Computed values

Task: estimate the DFT (r2SCAN) result for Mn3FeB16 in No. 10.
Answer: total magnetic moment 0.13 μB per formula unit

Q: What does DFT (PBEsol) give for Cu3Au-type MnNi3?
A: The total magnetic moment is 4.50 μB per formula unit.

Q: What does r2SCAN+U give for rutile CrO2 in P42/mnm?
A: The total magnetic moment is 2.00 μB per formula unit.

Task: estimate the DFT (PBEsol) result for CoNi2Mn in No. 10 (remark: another spin order may be lower).
Answer: total magnetic moment 5.21 μB per formula unit

Task: estimate the r2SCAN+U result for Sr3Co2O4Cl2 in I4/mmm.
Answer: total magnetic moment 0.00 μB per formula unit

Q: What does DFT (r2SCAN) give for Ba4PtGa2 in No. 164?
A: The total magnetic moment is 0.00 μB per formula unit.

Task: estimate the BEEF-vdW result for Fe3Pt in No. 10 (remark: another spin order may be lower).
Answer: total magnetic moment 8.66 μB per formula unit

Q: What does r2SCAN+D4 give for MoTeS in P21/m?
A: The total magnetic moment is 0.00 μB per formula unit.